Simulation summary

* Ta(110)/rhombohedral BaTiO3(11-20): r²SCAN+rVV10 (remark: this method failed a lab check: work of separation) interfacial work of separation 2.20 J m-2
* ZnMg3CsPAs2 in Pmm2, orthorhombic: r²SCAN unit cell dimension a 4.276 Å, lattice parameter b 4.428 Å, length of lattice vector c 10.69 Å, ρ 3.710 g cm⁻³, average nearest-neighbor distance 2.731 Å, shortest bond length from Zn to its first coordination sphere 2.491 Å